[r2SCAN+U] monoclinic tungsten pentoxide (P2/m): cell volume (Z = 2) = 188.3 Å³
[r2SCAN meta-GGA] HfZrRh2Sb2 (Pm): cell volume = 495.6 Å³, number of atoms in the cell = 24